CsRb₂ScP₂O₈ (space group P3̄m1) by PBEsol → volume of the conventional unit cell 214.2 Å³, number of atoms in the cell 14